Computed values

Compound & Space group & Functional & Result \\
\hline
Sn$_{3}$Au$_{2}$Sc$_{3}$ & P$\bar{6}$2m, no. 189 & r²SCAN & shortest Au–Sn bond length 2.89 Å; shortest Sc–Au bond length 2.92 Å \\
Al$_{4}$AgPd$_{3}$Ca$_{2}$ & P$\bar{4}$m2, no. 115 & r²SCAN & shortest Pd–Al bond length 2.46 Å; shortest Ag–Al bond length 2.55 Å; shortest Ca–Pd bond length 3.32 Å \\